Computed values

With GGA-PBEsol, we obtain for ZnGeO3 in C2/m a unit-cell volume of 209.8 Å³ and a number of formula units Z of 4.

With PET-OMAD-S (machine-learned potential), we obtain for Sr2CdAg4Ga3 in P-4m2 a unit-cell volume (Z = 1) of 218.8 Å³ and a volume per atom of 21.88 Å³.

Calculations on Mg2CdC3N6 in C2/m with r²SCAN yield a unit-cell volume (Z = 2) of 278.4 Å³.

Calculations on DyTaN₂ in P6₃/mmc with r²SCAN yield a unit-cell volume (Z = 2) of 96.32 Å³ and a volume per atom of 12.04 Å³.

With HISS, we obtain for Hf3TiMn3Ir in Pmmm a unit-cell volume (Z = 1) of 125.1 Å³.

Calculations on CoPd₂ZrO₆ in P-1 with r²SCAN+U yield a unit-cell volume of 227.8 Å³, a number of atoms in the cell of 20 and a volume per atom of 11.39 Å³.

With LAK, we obtain for Cs₂AgSb in Cmcm a unit-cell volume of 715.5 Å³ and a number of atoms in the cell of 16.

Calculations on RhNiAl₂ in Fm-3m with BEEF-vdW yield a unit-cell volume (16 atoms) of 208.7 Å³.